First-principles data

V-Co-Ga compound VCo5Ga6 [Immm], +3% (010) biaxial strain by DFT-PBEsol (remark: doubtful) => energy difference ΔE with respect to the unstrained lattice 11.55 meV atom⁻¹
Ag6O6Se [R-3], +1% (11-20) biaxial strain by DFT-r2SCAN => energy difference ΔE with respect to the unstrained lattice 0.476 meV atom⁻¹, mean biaxial stress (tension positive) 0.679 GPa
Al2INaS3 [Cm], -0.75% (001) biaxial strain by DFT-PBEsol => energy difference ΔE with respect to the unstrained lattice 0.595 meV atom⁻¹, mean biaxial stress (tension positive) -0.491 GPa
SrCu2O2 [I41/amd], +0.5% biaxial strain in the (110) plane by DFT-r2SCAN => energy difference ΔE with respect to the unstrained lattice 0.295 meV atom⁻¹, mean biaxial stress (tension positive) 0.702 GPa
ZrSn2S3Se3 [P3m1], +0.75% uniaxial strain along [11-20] by r²SCAN+D3(BJ)-ATM => energy difference ΔE with respect to the unstrained lattice 0.485 meV atom⁻¹, uniaxial normal stress (compression negative) 0.833 GPa
CsRbPtH4 [I-4m2], -1% uniaxial strain along [100] by DFT-r2SCAN => energy difference ΔE with respect to the unstrained lattice 0.078 meV atom⁻¹, uniaxial normal stress (compression negative) -0.109 GPa
L21 AlCo2Ta, +0.5% (001) biaxial strain by PET-OMat-S (machine-learned potential) => energy difference ΔE with respect to the unstrained lattice 0.611 meV atom⁻¹, mean biaxial stress (tension positive) 1.556 GPa
hafnium diselenide [R-3m], -1.5% (0001) biaxial strain by SCAN+rVV10 => energy difference ΔE with respect to the unstrained lattice 5.660 meV atom⁻¹, mean biaxial stress (tension positive) -2.297 GPa
Bi2Ti4O11 [C2/m], -1% biaxial strain in the (001) plane by DFT-PBEsol => energy difference ΔE with respect to the unstrained lattice 2.048 meV atom⁻¹, mean biaxial stress (tension positive) -2.728 GPa
Cs3AgTe (cesium silver telluride) [P6_3/m], -1% [0001] uniaxial strain by SevenNet-0 (machine-learned potential) => energy difference ΔE with respect to the unstrained lattice 0.398 meV atom⁻¹, uniaxial normal stress (compression negative) -0.252 GPa
YAlCl6 [C2], +1% biaxial strain in the (001) plane by r²SCAN+D3(BJ) => energy difference ΔE with respect to the unstrained lattice 0.717 meV atom⁻¹, mean biaxial stress (tension positive) 0.628 GPa
δ-AuSn [P63/mmc], -2.4% biaxial strain in the (0001) plane by DFT-HSE06 (remark: doubtful) => energy difference ΔE with respect to the unstrained lattice 13.54 meV atom⁻¹